Simulation summary

Q: What does r²SCAN+rVV10 give for a body-centered cubic Mo(100)/α-GaF3(01-12) junction?
A: The shortest distance across the interface is 2.17 angstrom and the dipole-induced potential shift at the interface is -3.36 eV.

Task: estimate the r²SCAN+rVV10 result for a cubic CoSi2(111)/trigonal CaMg2Bi2(0001) junction.
Answer: shortest distance across the interface 2.59 angstrom and dipole-induced potential shift at the interface 1.55 eV

Task: estimate the r²SCAN+rVV10 result for a cubic AuZn(100)/orthorhombic Si2CN4(100) junction.
Answer: shortest distance across the interface 1.95 angstrom and dipole-induced potential shift at the interface -0.664 eV

Q: What does r²SCAN+rVV10 give for P63/mmc Ru(10-10) on F-43m TaRuSb(110)?
A: The shortest distance across the interface is 2.45 angstrom and the dipole-induced potential shift at the interface is 0.66 eV.

Task: estimate the r²SCAN+rVV10 result for a tetragonal TiAl3(001)/cubic BaSnO3(100) junction.
Answer: shortest distance across the interface 1.77 angstrom and dipole-induced potential shift at the interface 0.676 eV

Q: What does r²SCAN+rVV10 give for Pm-3m ScAl3(100) on Fm-3m MgO(100)?
A: The shortest distance across the interface is 2.16 angstrom and the dipole-induced potential shift at the interface is 3.31 eV.

Task: estimate the r²SCAN+rVV10 result for an orthorhombic YSi(111)/cubic CdTe(110) junction.
Answer: shortest distance across the interface 2.59 angstrom and dipole-induced potential shift at the interface -0.74 eV

Q: What does r²SCAN+rVV10 give for a hexagonal Ti2GaC(10-10)/tetragonal AgInSe2(101) junction?
A: The shortest distance across the interface is 2.49 angstrom and the dipole-induced potential shift at the interface is -0.810 eV.

Q: What does r²SCAN+rVV10 give for a cubic RhSi(111)/TiO2(110) [P4_2/mnm] junction?
A: The shortest distance across the interface is 1.71 angstrom and the dipole-induced potential shift at the interface is -0.130 eV.

Task: estimate the r²SCAN+rVV10 result for Pm-3m SrHg(110) on F-43m AlAs(110).
Answer: shortest distance across the interface 2.99 angstrom and dipole-induced potential shift at the interface -1.73 eV

Q: What does r²SCAN+rVV10 give for an orthorhombic Pd3Te2(021)/GaSe(0001) [P6_3/mmc] junction?
A: The shortest distance across the interface is 2.54 angstrom.

Task: estimate the r²SCAN+rVV10 result for a SiO2(100) [P4_12_12]/cubic BaSe(100) junction.
Answer: shortest distance across the interface 2.21 angstrom

Q: What does r²SCAN+rVV10 give for Fd-3m La2Zr2O7(110) on Pm-3m PbTiO3(110)?
A: The shortest distance across the interface is 1.91 angstrom.

Task: estimate the r²SCAN+rVV10 result for R-3m Sb(0001) on R-3 MgTiO3(0001).
Answer: shortest distance across the interface 3.11 angstrom and dipole-induced potential shift at the interface 0.0119 eV

Q: What does r²SCAN+rVV10 give for a hexagonal WSe2(0001)/orthorhombic LaGaO3(110) junction?
A: The shortest distance across the interface is 3.12 angstrom and the dipole-induced potential shift at the interface is 0.08 eV.

Q: What does r²SCAN+rVV10 give for a hexagonal Ti(10-10)/SnSe(010) [Cmcm] junction?
A: The shortest distance across the interface is 2.58 angstrom and the dipole-induced potential shift at the interface is 0.119 eV.

Q: What does r²SCAN+rVV10 give for an orthorhombic Cu3Sn(100)/trigonal CaCd2Sb2(0001) junction?
A: The shortest distance across the interface is 2.69 angstrom and the dipole-induced potential shift at the interface is 0.62 eV.

Task: estimate the r²SCAN+rVV10 result for Pmmn CuTe(001) on C2/m Ga2O3(100).
Answer: shortest distance across the interface 3.43 angstrom and dipole-induced potential shift at the interface -0.289 eV

Q: What does r²SCAN+rVV10 give for P63/mmc Sr(0001) on F-43m BAs(110)?
A: The shortest distance across the interface is 2.72 angstrom and the dipole-induced potential shift at the interface is -2.25 eV.

Task: estimate the r²SCAN+rVV10 result for Im-3m Mo(111) on I4/mmm Dy2O2Te(103).
Answer: shortest distance across the interface 2.00 angstrom and dipole-induced potential shift at the interface 0.823 eV

Task: estimate the r²SCAN+rVV10 result for a H-phase Ti2AlN(0001)/rhombohedral CaCO3(0001) junction.
Answer: shortest distance across the interface 2.01 angstrom and dipole-induced potential shift at the interface 3.25 eV

Q: What does r²SCAN+rVV10 give for a B2 YbIn(110)/cubic GaN(110) junction?
A: The shortest distance across the interface is 2.23 angstrom and the dipole-induced potential shift at the interface is -0.82 eV.

Task: estimate the r²SCAN+rVV10 result for a monoclinic Pt5Se4(001)/orthorhombic LaInO3(100) junction.
Answer: shortest distance across the interface 2.11 angstrom and dipole-induced potential shift at the interface 0.87 eV

Task: estimate the r²SCAN+rVV10 result for a trigonal Ta2C(01-11)/cubic CaSe(100) junction.
Answer: shortest distance across the interface 2.76 angstrom and dipole-induced potential shift at the interface 1.97 eV